DFT results

1. NaBaBi [P63/mmc]: r2SCAN+rVV10 mass per unit volume 5.51 g/cm^3, decomposition energy ΔEd (compound minus competing phases) 113 meV/atom, cohesive energy 2.83 eV/atom, density of states at the Fermi level 0.01 per eV per atom
2. AsFeNa [P4/nmm]: r2SCAN+rVV10 mass per unit volume 4.58 g/cm^3, decomposition energy ΔEd (compound minus competing phases) -57 meV/atom, cohesive energy 3.43 eV/atom
3. MgNiSb [R-3m]: r2SCAN+rVV10 mass per unit volume 6.22 g/cm^3, cohesive energy 3.56 eV/atom, density of states at the Fermi level 0.504 per eV per atom
4. AgBa2O3 [Immm]: HSE06 hybrid DFT mass per unit volume 6.58 g/cm^3